According to r2SCAN meta-GGA, ErPPd(210) [Pnma, #62] (P termination above Er) has a mean of the two principal surface stresses (tension positive) of 1.2 N/m.
According to r2SCAN+rVV10, vanadium pentafluoride(100) [Pnma, #62] (2 F (out of VF2) termination above half a layer of F, half a layer of F, V, V (out of VF2), F, 3 F, 3 F, F, VF2, V and 4 F) has a mean of the two principal surface stresses (tension positive) of 0.0 N/m.
At the r2SCAN meta-GGA level, bcc chromium(110) (Cr termination above Cr) shows a mean of the two principal surface stresses (tension positive) of -1.1 N/m.
At the r2SCAN meta-GGA level, LuNi2O4(100) [Fd-3m, #227] (half a layer of Lu termination above 2 O) shows a mean of the two principal surface stresses (tension positive) of 1.2 N/m.
At the r2SCAN meta-GGA level, MgN2Ti(10-110) [R-3m, #166] (N termination above MgTi) shows a mean of the two principal surface stresses (tension positive) of -0.7 N/m.
At the r2SCAN meta-GGA level, BaCu2F8(001) [C2, #5] (F termination above F) shows a mean of the two principal surface stresses (tension positive) of 0.4 N/m.
At the r2SCAN meta-GGA level, CCr2LaSi2(101) [P4/mmm, #123] (half a layer of CrC termination above Si) shows a mean of the two principal surface stresses (tension positive) of 0.2 N/m.